Simulation summary

* barium yttrium nickel selenide (BaYNiSe$_3$) in Cmcm: r2SCAN+rVV10 largest magnetic moment from the spin density integrated over an atomic sphere 0.88 Bohr magnetons
* zircon-type CrO$_4$Y: r2SCAN0 computed bandgap energy 3.3 eV
* gold tin phosphide (AuSn$_2$P) in R$\bar{3}$m: r²SCAN number of electrons in occupied 3p states per P atom 3.6, centroid of the occupied P 3p PDOS (E$_F$ = 0) -3.52 eV
* F$_6$LiSb in R$\bar{3}$: r²SCAN calculated density 3.97 g/cm³, decomposition energy ΔE$_d$ (compound minus competing phases) -151 meV per atom, cohesion energy 3.92 eV per atom
* Ca-La-Pt compound Ca$_3$LaPt$_2$ in Pmc2$_1$: r²SCAN ε$_2$^inter(3 eV) 5.0, ε$_2$^inter(5 eV) 7.4
* half-Heusler MgPtSb in F-43m: MN12-SX density of states N(E) averaged over approximately E$_F$ ± 0.4 eV 0.329 states/eV per atom
* barium rhodium gold oxide (Ba$_5$RhAu$_2$O) in Cmc2$_1$: r²SCAN d$_{NN}$(Ba–O) 2.38 Å, d$_{NN}$(Ba–Rh) 2.84 Å, d$_{NN}$(Ba–Au) 3.39 Å
* Hf2Pt2Se5Te3 in Pm, neutral F interstitial, 24-atom cell: HSEsol density of states N(E) averaged over approximately E$_F$ ± 0.4 eV 0.147 states/eV per atom